Compound & Symmetry & Functional & Result \\
\hline
orthorhombic PbPdPt₂O₆ & Cmmm & PBEsol+DMFT & γ 7.67 mJ/(mol K²) \\
Nb2Co7 & Fmmm & r2SCAN & vibrational contribution to the entropy at 50 K 17.1 J/(mol K); vibrational contribution to the entropy at 100 K 77.4 J/(mol K); vibrational contribution to the entropy at 200 K 190.8 J/(mol K); vibrational contribution to the entropy at 298 K 270.9 J/(mol K); vibrational contribution to the entropy at 600 K 421.2 J/(mol K); vibrational contribution to the entropy at 1000 K 534.6 J/(mol K) \\
orthorhombic HfPdSi & Pnma & PBEsol+DMFT & γ 0.396 mJ/(mol K²) \\
hexagonal Sr₅V₃O₁₃ & P6₃/m & r2SCAN & vibrational contribution to the entropy at 50 K 48 J/(mol K); vibrational contribution to the entropy at 100 K 155 J/(mol K); vibrational contribution to the entropy at 200 K 351 J/(mol K); vibrational contribution to the entropy at 298 K 502 J/(mol K); vibrational contribution to the entropy at 600 K 817 J/(mol K); vibrational contribution to the entropy at 1000 K 1071 J/(mol K) \\